Simulation summary

CrSc2ZnO6 (space group P2_1/c, no. 14); r2SCAN+U; unit cell volume 418.0 Å³; number of atoms in the cell 40